First-principles data

Q: What does r²SCAN+rVV10 give for MgGeZn2SO3 in Pmm2?
A: The cell volume per atom is 16.2 Å3/atom.

Task: estimate the r²SCAN result for Co₅IrSc₆ in Cmmm (remark: doubtful).
Answer: cell volume per atom 15.7 Å3/atom

Q: What does r²SCAN give for Hf₃N₈Ta₃ in P6̄?
A: The cell volume per atom is 13.9 Å3/atom.

Task: estimate the r²SCAN result for Ni₁₂Si₇Ta₂ in P3̄.
Answer: cell volume per atom 11.8 Å3/atom

Task: estimate the HISS result for HfMoGe in Pnma (+3% biaxial strain in the (100) plane).
Answer: cell volume per atom 17.4 Å3/atom

Q: What does r²SCAN give for LaAgZn11 in C2/m?
A: The cell volume per atom is 16.1 Å3/atom.

Q: What does r²SCAN give for MoNb₈ in I4/mmm?
A: The cell volume per atom is 17.7 Å3/atom.

Q: What does WC give for TiHfCN in I-4m2?
A: The cell volume per atom is 10.9 Å3/atom.

Task: estimate the r²SCAN result for Ti2VIr in Fm-3m.
Answer: cell volume per atom 15.0 Å3/atom

Task: estimate the GGA-PBEsol result for O₆TiY₂Zn in R3̄.
Answer: cell volume per atom 11.5 Å3/atom

Q: What does r²SCAN+SOC give for ZnAl2SeTe3 in P1 (-1.5% uniaxial strain along [001])?
A: The cell volume per atom is 29.2 Å3/atom.

Q: What does r²SCAN+U give for AlTaVO6 in P42nm?
A: The cell volume per atom is 10.1 Å3/atom.